Calculated properties

- SnO in P212121: DFT (r2SCAN) highest polar LO phonon frequency 612 1/cm
- VS<sub>3</sub> in P2<sub>1</sub>/m: r2SCAN+rVV10 and PBEsol+U highest polar LO phonon frequency 601 1/cm
- CsFeP2O7 in P21/c: r2SCAN+U and HSE06 highest polar LO phonon frequency 1252 1/cm
- EuCrTeO<sub>6</sub> in P-31c: PBEsol+U highest polar LO phonon frequency 711 1/cm
- BaCdPF in P4/nmm: DFT (r2SCAN) highest polar LO phonon frequency 338 1/cm
- Ga(SO<sub>4</sub>)F in P-1: DFT (r2SCAN) highest polar LO phonon frequency 1269 1/cm
- YSc<sub>3</sub>O<sub>6</sub> in Ia-3: DFT (r2SCAN) highest polar LO phonon frequency 702 1/cm
- CuNbO3 in C2/m: DFT (r2SCAN) highest polar LO phonon frequency 925 1/cm
- Sr2YSbO6 in R-3: DFT (r2SCAN) highest polar LO phonon frequency 733 1/cm
- KBa<sub>2</sub>P<sub>5</sub>O<sub>15</sub> in Pc: DFT (r2SCAN) highest polar LO phonon frequency 1309 1/cm
- Nd2Cu2O5 in Pbam: r2SCAN and HSE06 highest polar LO phonon frequency 739 1/cm
- copper(II) titanate (CuTiO<sub>3</sub>) in P-1: r2SCAN and HSE06 highest polar LO phonon frequency 852 1/cm